Computed values

compound & space group & case & method & result \\
\hline
SnTeS₄ & - & neutral Sn vacancy defect in a sheet, 36-atom host supercell & DFT (r2SCAN) & ionization potential 6.33 eV \\
Tl2Zr3OF12 & R-3m & (01-12) surface, ending in Tl2F2 over 2 F, Zr, F, TlF2 and F, from the bulk band edges & hybrid DFT (HSE06) & surface ionization potential 7.26 eV \\